{"compound": "Ba2CaIn2Bi4", "space_group": "C2/m, No. 12", "method": "r2SCAN+rVV10", "unsigned quadrupole coupling constant (QCC) of Ca [MHz]": 1.07, "highest Ca NQR frequency [MHz]": 0.213, "electric field gradient Vzz at In [×10²¹ V/m²]": 8.83, "In quadrupolar asymmetry parameter ηQ": 0.82, "unsigned quadrupole coupling constant (QCC) of In [MHz]": 165, "highest In NQR frequency [MHz]": 25.9}
{"compound": "WMo2Se6", "space_group": "P-6m2, No. 187", "system": "-3% equibiaxial strain in (0001)", "method": "rev-vdW-DF2", "average electron effective mass [m0]": 0.47}
{"compound": "K3Fe2(PO4)3", "space_group": "C2/c", "method": "r2SCAN+U shifted to the HSE06 gap", "refractive index along the b axis at 589 nm": 1.69, "refractive index n for 589 nm light polarised at 24° to the c axis": 1.70, "real part of the refractive index at 589 nm with the electric field 52° off the a axis": 1.73}
{"compound": "Sc4CoCu2Zn", "space_group": "R-3m, No. 166", "method": "r²SCAN", "logarithmic volume derivative of the magnetic moment": 2.38, "bulk modulus under hydrostatic loading [GPa]": 89.7}